Simulation summary

beta-Ag2Te; DFT (PBEsol); unit cell volume 261.8 Å³; number of formula units Z 4
ordered CuIn0.5Ga0.5S2 (space group I-42m); r2SCAN+D3(BJ)-ATM; unit cell volume 313.7 Å³; number of atoms in the cell 16
AlScN2 (space group C2/m); DFT (PBEsol); unit cell volume 236.4 Å³; number of formula units Z 6
Re4AsS8Br2 (space group P-1); r2SCAN+rVV10; unit cell volume (30 atoms) 662.4 Å³
SnAs3 (space group Pmm2); DFT (PBEsol); unit cell volume (4 atoms) 88.30 Å³
TiPbF6 (space group Fm-3m); PET-MAD-S 1.6 (machine-learned potential); unit cell volume 652.7 Å³; number of formula units Z 4; volume per atom 20.40 Å³
antifluorite Li2Se (space group Fm-3m); DFT (PBEsol); unit cell volume (12 atoms) 210.3 Å³; volume per atom 17.52 Å³
Be4HgSSe4 (space group R3m); TPSS; unit cell volume (hexagonal axes, Z = 3) 567.9 Å³
SrBaTe2 (space group R-3m); DFT (PBE); unit cell volume (hexagonal axes) 491.0 Å³; number of formula units Z 3; volume per atom 40.92 Å³
Cd4SiGeSe8 (space group Amm2); MACE-MPA-0+D3(BJ) (machine-learned potential); unit cell volume 774.9 Å³; number of atoms in the cell 28
antifluorite Mg2Ge (space group Fm-3m); PET-OMat-S (machine-learned potential); unit cell volume (Z = 4) 263.5 Å³; volume per atom 21.96 Å³
ReWP (space group Pnma); DFT (r2SCAN); unit cell volume (12 atoms) 168.5 Å³; volume per atom 14.04 Å³